Simulation summary

At the r²SCAN level, Mg4PdAu5 [#12] shows an optical absorption per unit volume of a small spherical particle in water between 400 and 700 nm of 19 μm²/μm³ and an optical absorption per unit volume of a small spherical particle in water between 700 and 1350 nm of 2.3 μm²/μm³.